crystal, symmetry, system, theory, lowest optical phonon at the zone centre (negative if imaginary) [cm⁻¹]
NbHfC, No. 160, -, HSE06 hybrid DFT, 160.1
N2S3O, No. 9, under 2 GPa pressure, rVV10, 73.69